At the GGA-PBEsol level, tetragonal NbAgCuAl (No. 99) shows a wavenumber of the lowest-lying optical phonon at the Brillouin zone centre (negative if imaginary) of 123.6 cm^-1, a phonon-limited basal-plane resistivity at 300 K of 9.053 μΩ cm, a phonon contribution to the c-axis resistivity at 300 K of 14.52 μΩ cm and a 300 K electron mean free path of 14.54 nm.
At the PBE+D3(BJ) level, a sheet of CdCl2 (R-3m) (4 layers) shows a cleavage energy Ecl of 0.20 J m-2.
At the r2SCAN+U level, RbCr2F6 (P4mm) shows a formation enthalpy of -2.94 eV/atom.
According to HSE06 hybrid DFT, hexagonal CsNbBr3 (No. 194) has a calculated min. direct gap of 2.37 eV and a density of 4.62 g/cc.
According to r2SCAN meta-GGA, orthorhombic Ba6Mg7H26 (No. 71) has a formation enthalpy of -0.49 eV/atom.
At the HSE06 hybrid DFT level, tetragonal Pb2OF2 (No. 115) shows a calculated min. direct gap of 1.45 eV.
According to r2SCAN meta-GGA, kyanite-type Al2GeO5 (No. 2) has a calculated band gap of 4.86 eV.
According to GGA-PBEsol, rhombohedral NaGeBr3 (No. 161) has a density of 3.73 g/cc.
At the r2SCAN meta-GGA level, rhombohedral Yb3Pt4 (No. 148) shows a density of 15.48 g/cc, an energy relative to competing phases of 66 meV per atom, a cohesive energy Ec of 5.22 eV/atom and a total DOS at the Fermi energy of 1.99 per eV per atom.
According to GGA-PBE, wurtzite MgSe (No. 186) has a V/N of 26.9 Å³ per atom.
At the HSE06 hybrid DFT level, monoclinic K2C2O5 (No. 5) shows a calculated min. direct gap of 6.94 eV.
According to PBEsol with the coupling to phonons, AcNi (P63/mmc) has a Sommerfeld constant γ of 8.07 mJ/(mol K²).